{"formula": "ZnCo3Zr2", "sg": "R-3m, no. 166", "xc": "DFT (r2SCAN)", "magnetic moment per atom [μB per atom]": 0.6}
{"formula": "V4SiSb2", "sg": "I4/mcm", "xc": "DFT (r2SCAN)", "magnetic moment per atom [μB per atom]": 0.0}
{"formula": "Cr2GaC", "sg": "R3m", "case": "(11-20) surface, 4.2 Å film", "xc": "DFT (r2SCAN)", "magnetic moment per atom [μB per atom]": 0.5}
{"formula": "V2CS", "sg": "R-3m, no. 166", "xc": "DFT (r2SCAN)", "magnetic moment per atom [μB per atom]": 0.0}
{"formula": "In2Eu", "sg": "P63/mmc, no. 194", "xc": "DFT (r2SCAN)", "magnetic moment per atom [μB per atom]": 2.3}
{"formula": "PbNi2Lu2", "sg": "Cmmm, no. 65", "xc": "DFT (r2SCAN)", "magnetic moment per atom [μB per atom]": 0.0}
{"formula": "Ti8N5", "sg": "P-4m2", "xc": "DFT-PBEsol", "magnetic moment per atom [μB per atom]": 0.0}
{"formula": "Li3CuNi2O6", "sg": "C2/m", "xc": "r2SCAN+U", "magnetic moment per atom [μB per atom]": 0.0}
{"formula": "Cr2Rb3Br9", "sg": "P63/mmc, no. 194", "xc": "r2SCAN+U+rVV10", "magnetic moment per atom [μB per atom]": 0.0}
{"formula": "Pt4Rh3V2", "sg": "C2/m, no. 12", "xc": "DFT (r2SCAN)", "magnetic moment per atom [μB per atom]": 0.1}
{"formula": "Ga10Ge2O19", "sg": "Cmc21, no. 36", "xc": "hybrid DFT (HSE06)", "magnetic moment per atom [μB per atom]": 0.0}
{"formula": "Ti5Ta2Nb5", "sg": "C2/m", "xc": "DFT (r2SCAN)", "magnetic moment per atom [μB per atom]": 0.0}
{"formula": "MnMg3O4", "sg": "R-3m, no. 166", "xc": "r2SCAN+U", "magnetic moment per atom [μB per atom]": 0.0}
{"formula": "BiAgCa2", "sg": "Fm-3m, no. 225", "xc": "r2SCAN+rVV10", "magnetic moment per atom [μB per atom]": 0.0}
{"formula": "chromium(III) sulfide", "sg": "R-3m, no. 166", "xc": "r2SCAN+rVV10", "magnetic moment per atom [μB per atom]": 0.0}
{"formula": "CuRa2Si2O7", "sg": "P-421m, no. 113", "xc": "DFT (r2SCAN)", "magnetic moment per atom [μB per atom]": 0.0}